DFT results

We ran DFT (PBEsol) on Yb<sub>4</sub>Sb<sub>2</sub>O (I4/mmm) and found that its onset of strong absorption (10 per μm) is 1.550 eV, its reflectance at 589 nm is 34.96 %, its refractive index at 589 nm is 3.588, its extinction coefficient at 589 nm is 1.009, its refractive index at 193 nm is 1.329 and its extinction coefficient at 193 nm is 1.815.
We ran DFT (r2SCAN) on K<sub>2</sub>ZnSi<sub>2</sub>O<sub>6</sub> (C222<sub>1</sub>) and found that its strongest Raman line is 407 cm-1, its strongest Raman line percent of area is 23, its strongest Raman line efficiency is 21 ×10⁻⁹ per cm per sr, its total Raman efficiency is 91 ×10⁻⁹ per cm per sr and its mean electronic permittivity is 2.55.
We ran RPA+ on HSE06's orbitals on migration of the Fe interstitial in α-quartz SiO<sub>2</sub> (q = +1, unpaired electrons: 3) (remark: this method missed its lab check) and found that its migration barrier (along [0 0 1]) is 0.16 eV.
When ZrPd<sub>12</sub>Cu<sub>6</sub> (R-3) is calculated with DFT (r2SCAN), the mean Bader charge (Zr) is 1.83 e, the mean Bader charge (Pd) is -0.28 e and the mean Bader charge (Cu) is 0.25 e.